Simulation summary

Crystal	Space group	Case	Functional	Remark	Result
CaAu8Ga4	I4/mmm	-	r²SCAN	-	ε′(633 nm) -17; imaginary part of the relative permittivity at 633 nm 17
Hf2V3Ge4 (hafnium vanadium germanide)	P21/c	-	r²SCAN	-	number of 4p electrons per germanium atom in filled states 3.0; centre of gravity of the occupied Ge 4p states with respect to the Fermi energy -3.96 eV
potassium superoxide	P21/c	-	r²SCAN	-	smallest oxygen–oxygen separation d_min 1.33 Å; K–O nearest-neighbor distance 2.69 Å
Zr-V compound ZrV3	Fm-3m	-	r²SCAN	-	crystal density 6.572 g/cm3; mean nearest-neighbour (NN) spacing 2.716 Å; lattice parameter along the a axis 6.271 Å; mean Zr-site bond distance (CN = 8) 2.716 Å
t-zirconia	-	Co_i	DD-RSH-CAM	further charges may be stable	trap level Et − Ev (+1/+2) 4.80 eV; trap depth Ec − Et (+1/+2) 1.85 eV
Bi2LaO4Te	P4/mmm	-	r²SCAN	-	elastic modulus c11 122 GPa; elastic modulus c12 79.6 GPa; elastic modulus c13 28.3 GPa; elastic modulus c33 70.2 GPa; elastic modulus c44 17.8 GPa; elastic modulus c66 61.5 GPa
Lu-In compound Lu2In	P63/mmc	(11-20) surface plane	r²SCAN	-	γ_surf 1.04 J/m^2
Mg-Ti-Al compound Mg3Ti2Al18	Fd-3m	(100) surface plane, outermost layer MgAl4, subsurface 2 Al and, on the other side, outermost layer 2 Al, subsurface 4 Al	r²SCAN	-	mean specific surface energy 1.28 J/m^2; half the trace of the mean surface stress tensor (tensile positive) 0.8 N/m
HfSe2Br2	C2/m	-	r2SCAN+D3(BJ)	without LO-TO splitting	highest phonon wavenumber at q = 0 (without LO–TO splitting) 317 cm^-1
GaTlCl5F	P1	-	GGA-PBEsol	doubtful	mean clamped-ion dielectric constant 5.077; mean long-wavelength refractive index 2.253
BaMgSiSe4	P21/m	-	r2SCAN+rVV10	-	ΔHf -1.32 eV per atom
RhSc2GeSi	C2/m	(010) surface plane, 8.0 Å film	vdW-DF3-opt1	-	workfunction 4.24 eV